Q: What does MS-PBEl give for NiAl2Ru2 (P4/m)?
A: The volume of the unit cell (Z = 2) is 128.2 Å³.

Q: What does r2SCAN+D4 give for Bi2B3N3Te4 (P321)?
A: The cell volume V is 283.4 Å³ and the number of formula units Z is 1.

Task: estimate the PET-MAD-S 1.6 (machine-learned potential) result for TaNb2Au6 (R-3m).
Answer: cell volume V (hexagonal axes, Z = 3) 464.1 Å³

Q: What does r2SCAN give for Pt2MgBa3O9 (P63/mmc)?
A: The unit cell volume (30 atoms) is 415.5 Å³.

Task: estimate the r2SCAN+rVV10 result for BiRbTeSe (R3m).
Answer: cell volume (hexagonal axes) 419.2 Å³ and number of atoms in the cell 12

Q: What does revPBE give for GaInO3 (R3c)?
A: The cell volume (hexagonal axes) is 356.8 Å³ and the number of atoms in the cell is 30.

Task: estimate the r2SCAN-L result for SnCoFeV (F-43m).
Answer: volume of the conventional unit cell 214.9 Å³, number of formula units Z 4 and volume per atom 13.43 Å³

Task: estimate the r2SCAN result for InY3N (Pm-3m).
Answer: volume of the unit cell 111.2 Å³ and number of formula units Z 1

Task: estimate the PBEsol result for InSc3N4 (Pm-3m).
Answer: conventional cell volume 92.14 Å³, number of atoms in the cell 8 and volume per atom 11.52 Å³

Q: What does PBEsol give for Ga4RbCs3H4 (Pm)?
A: The unit cell volume is 392.7 Å³ and the number of formula units Z is 1.

Q: What does PET-OMat-S (machine-learned potential) give for NiHfGe (P-62m)?
A: The unit cell volume is 138.9 Å³, the number of atoms in the cell is 9 and the volume per atom is 15.43 Å³.

Q: What does r2SCAN+rVV10 give for BiBa3O5 (C2/m)?
A: The conventional cell volume (Z = 4) is 699.1 Å³.

Task: estimate the HSE06+D3 result for Pd7CaSe16O40 (P-1).
Answer: unit cell volume 928.0 Å³ and number of formula units Z 1

Q: What does r2SCAN give for BeZnSi2N4 (I-4)?
A: The volume of the unit cell is 148.5 Å³, the number of atoms in the cell is 16 and the volume per atom is 9.280 Å³.

Task: estimate the PBEsol result for CsNaSe (P4/nmm).
Answer: cell volume V (6 atoms) 221.7 Å³

Task: estimate the r2SCAN result for YbAl26B54 (P6/mmm).
Answer: cell volume V 693.4 Å³, number of atoms in the cell 81 and volume per atom 8.560 Å³

Task: estimate the LDA result for Ga2AlP2As (Cm).
Answer: cell volume 249.6 Å³ and number of formula units Z 2

Q: What does r2SCAN give for Co3Th (R-3m)?
A: The unit-cell volume (hexagonal axes) is 545.0 Å³ and the number of formula units Z is 9.

Task: estimate the PBEsol result for AgAlSiTe3Se (P1).
Answer: volume of the conventional unit cell (Z = 1) 197.4 Å³

Task: estimate the r2SCAN0 result for Hf2YCsO6 (P-4).
Answer: conventional cell volume (Z = 4) 746.4 Å³

Task: estimate the r2SCAN result for ε-Cu3Sb.
Answer: unit cell volume (Z = 2) 116.7 Å³

Q: What does r2SCAN give for Al3Os (P42/mnm)?
A: The unit cell volume is 281.6 Å³ and the number of formula units Z is 4.

Task: estimate the PBE result for NiBi2 (P31m).
Answer: unit cell volume 227.9 Å³ and number of formula units Z 3

Task: estimate the PBE result for Nb2Al2Pb3BaO12 (I4mm).
Answer: cell volume V 514.7 Å³ and number of atoms in the cell 40

Q: What does r2SCAN+D3 give for HfCdTeO6 (R3)?
A: The unit cell volume (hexagonal axes) is 344.0 Å³ and the number of atoms in the cell is 27.

Q: What does TM give for TaCo2Si2 (Fmmm)?
A: The unit cell volume (Z = 4) is 248.0 Å³ and the volume per atom is 12.40 Å³.

Q: What does PBEsol give for MgHg2Te3 (P3m1)?
A: The cell volume is 205.3 Å³ and the number of atoms in the cell is 6.

Task: estimate the PBEsol result for wurtzite InN.
Answer: volume of the conventional unit cell (Z = 2) 63.36 Å³

Q: What does PBEsol give for Ta3HfCN3 (Amm2)?
A: The conventional cell volume is 173.6 Å³ and the number of atoms in the cell is 16.

Q: What does PBE give for NiMo3B3 (Cmcm)?
A: The cell volume is 289.8 Å³, the number of formula units Z is 4 and the volume per atom is 10.35 Å³.

Task: estimate the r2SCAN+rVV10 result for Pt2Rb9C4I5 (C2/m).
Answer: unit cell volume 1549 Å³ and number of atoms in the cell 40

Task: estimate the r2SCAN result for VCuBr4 (P-42c).
Answer: unit-cell volume (Z = 2) 386.0 Å³ and volume per atom 32.17 Å³